r²SCAN0 gives B4NP2As (space group Pmm2) a cell volume of 83.83 Å³ and a number of formula units Z of 1.

DFT-PBEsol predicts that MgIn$_{3}$Pt$_{4}$Zn$_{4}$ (space group #25) has a cell volume of 197.7 Å³, a number of atoms in the cell of 12 and a volume per atom of 16.47 Å³.

DFT-r2SCAN predicts that Y$_{13}$Rh$_{4}$Bi$_{9}$Te$_{4}$ (space group #146) has a cell volume (hexagonal axes) of 2601 Å³, a number of atoms in the cell of 90 and a volume per atom of 28.90 Å³.

DFT-r2SCAN gives Ga$_{3}$BNP$_{3}$ (space group #8) a cell volume of 252.9 Å³, a number of formula units Z of 2 and a volume per atom of 15.81 Å³.

PET-OMat-S (machine-learned potential) predicts that Sr$_{2}$TiSnO$_{6}$ (space group #83) has a cell volume (Z = 1) of 130.3 Å³ and a volume per atom of 13.03 Å³.

rev-vdW-DF2 predicts that Cu2ZrTe3 (space group C2/m) has a cell volume (24 atoms) of 596.4 Å³.

r²SCAN+rVV10 gives BiGeRuO$_{7}$ (space group #1) a cell volume of 1034 Å³ and a number of formula units Z of 8.

HSE06+D3 gives YMg$_{2}$Se$_{2}$I$_{3}$ (space group #12) a cell volume (Z = 2) of 454.1 Å³.

DFT (LDA) predicts that MoIr (space group #123) has a cell volume (Z = 1) of 28.79 Å³ and a volume per atom of 14.39 Å³.

PET-OMAD-S (machine-learned potential) predicts that CsRb$_{3}$ (space group #225) has a cell volume of 1444 Å³, a number of formula units Z of 4 and a volume per atom of 90.25 Å³.

optB86b-vdW gives Sr$_{2}$ZnSn$_{2}$OS$_{6}$ (space group #113) a cell volume of 591.4 Å³ and a number of formula units Z of 2.

MACE-MPA-0+D3(BJ) (machine-learned potential) gives Ca$_{3}$Mg$_{3}$N$_{4}$ (space group #5) a cell volume of 292.4 Å³ and a number of formula units Z of 2.